| Formula | Symmetry | System | Functional | Remark | Lattice thermal conductivity within one 100 nm grain (a) [W/(m K)] | Lattice thermal conductivity within one 100 nm grain (b) [W/(m K)] | Lattice thermal conductivity within one 100 nm grain (c) [W/(m K)] |
|---|---|---|---|---|---|---|---|
| triclinic Er2CuS2O14Te2 | P-1, No. 2 | at a temperature of 300 K | r2SCAN meta-GGA | - | 2.2 | 1.5 | 1.5 |
| monoclinic In5CuS8 | C2, No. 5 | at a temperature of 300 K | r2SCAN meta-GGA | - | 2.3 | 2.8 | 2.3 |
| CaBi2O4 | C2/m | at 300 K | r2SCAN meta-GGA | - | 1.6 | 5.0 | 2.1 |
| monoclinic PdTe2O5 | C2/c, No. 15 | at a temperature of 300 K | r²SCAN+rVV10 | - | 2.2 | 2.0 | 2.6 |
| monazite praseodymium phosphate | - | at a temperature of 600 K | r2SCAN meta-GGA | - | 2.2 | 1.7 | 2.0 |
| hexagonal CuY3SiS7 | P6_3, No. 173 | at a temperature of 600 K | r2SCAN meta-GGA | - | 0.94 | 0.94 | 1.2 |
| Pd3As2S8 | P-3m1 | at 600 K | r²SCAN+rVV10 | - | 0.90 | 0.90 | 0.74 |
| orthorhombic ZnDyCsTe3 | Cmcm, No. 63 | at a temperature of 300 K | r²SCAN+rVV10 | - | 1.4 | 0.37 | 0.94 |
| CaCu3O4 | Cmmm | at 300 K | r2SCAN meta-GGA | - | 6.3 | 5.2 | 3.0 |
| monoclinic KGW | - | at a temperature of 300 K | r2SCAN meta-GGA | - | 1.9 | 1.5 | 2.6 |
| rhombohedral InCdSbS | R3m, No. 160 | at a temperature of 300 K | r²SCAN+rVV10 | - | 3.5 | 3.5 | 2.6 |
| triclinic KAuI4O12 | P1, No. 1 | at a temperature of 300 K | r2SCAN meta-GGA | - | 0.38 | 0.70 | 0.96 |
| orthorhombic Sr2Ge | Pnma | at 600 K | r2SCAN meta-GGA | - | 0.63 | 0.64 | 0.68 |
| 6H-ZnBa3Sb2O9 | - | at a temperature of 600 K | r2SCAN meta-GGA | - | 1.2 | 1.2 | 1.2 |
| triclinic Y3BO3S3 | P-1, No. 2 | at a temperature of 600 K | r2SCAN meta-GGA | - | 1.7 | 1.3 | 1.4 |
| trigonal MnBaP2S8 | P-3, No. 147 | at a temperature of 300 K | r2SCAN meta-GGA | - | 1.3 | 1.3 | 0.70 |
| SrAg2O4 | I41/a | at 600 K | r2SCAN meta-GGA | - | 4.4 | 4.4 | 5.3 |
| tetragonal Ra2H2Te | I4/mmm, No. 139 | at a temperature of 300 K | r²SCAN+rVV10 | - | 2.2 | 2.2 | 1.2 |
| orthorhombic SrLiSb | Pnma, No. 62 | at a temperature of 300 K | r²SCAN+rVV10 | - | 2.5 | 3.2 | 2.1 |
| RuP2O7 | P-1 | at 600 K | r2SCAN meta-GGA | - | 3.6 | 3.0 | 2.6 |
| monoclinic MnO5Se | C2/c, No. 15 | at a temperature of 300 K | r²SCAN+U | - | 4.4 | 4.8 | 7.3 |
| TiAs2O7 | C2/c | at 300 K | r2SCAN meta-GGA | - | 4.9 | 3.7 | 5.1 |
| orthorhombic Al2Fe | Fddd, No. 70 | at a temperature of 600 K | r2SCAN meta-GGA | - | 6.3 | 6.0 | 6.7 |
| trigonal ordered MgTe0.8Se0.2 | P3m1, No. 156 | at a temperature of 300 K | r²SCAN+rVV10 | - | 4.9 | 4.9 | 2.0 |
| orthorhombic PbFeO4B | Pnma, No. 62 | at a temperature of 600 K | r²SCAN+U | - | 1.0 | 1.9 | 1.4 |
| triclinic BaGeB2S6 | P1, No. 1 | at a temperature of 600 K | r2SCAN meta-GGA | - | 1.4 | 1.2 | 1.1 |
| monoclinic Fe6Ge5 | C2/m, No. 12 | at a temperature of 300 K | r2SCAN meta-GGA | metallic, and in good metals electrons carry most of the heat; the lattice part leaves out scattering by electrons, so may be too high | 2.7 | 2.4 | 1.9 |
| hexagonal Rh2Cs3F9 | P6_3/mmc, No. 194 | at a temperature of 300 K | r2SCAN meta-GGA | - | 0.48 | 0.48 | 0.62 |
| hexagonal Al2AuCuO4 | P-6m2, No. 187 | at a temperature of 600 K | r2SCAN meta-GGA | - | 14 | 14 | 5.2 |
| Li2GeF6 | P321 | at 300 K | r2SCAN meta-GGA | - | 2.0 | 2.0 | 2.0 |
| BaGeSe2 | Pmc21 | at 300 K | r²SCAN+rVV10 | - | 2.0 | 1.3 | 1.2 |
| tetragonal MnSrAsF | P4/nmm, No. 129 | at a temperature of 600 K | r2SCAN meta-GGA | - | 2.9 | 2.9 | 1.4 |